1. monoclinic LaTaO4 (P2/c, #13): MACE-MPA-0+D3(BJ) (machine-learned potential) cell volume V 165.5 Å³, number of atoms in the cell 12